formula	space group	theory	remark	net moment m per formula unit [μB]
ScBi7K16Cl40	Cm	HSEsol	-	0.00
Mn2Rb3CsSb4	Amm2	TASK	another spin order may be lower	8.02
calcium copper titanium oxide (CaCu3Ti4O12)	Im-3	r2SCAN+U	-	0.00
Al7ZnRu5	I4mm	GGA-PBEsol	-	0.00
FeAl2Co3	P-3m1	DFT-LDA	-	5.02
W7Ti	R-3m	optB86b-vdW	-	0.00
MoLu2O5	P2/m	r2SCAN meta-GGA	-	0.00
Sn8FeHg7Ag16Se32	Cm	r2SCAN+rVV10	the magnetic order is undecided	4.03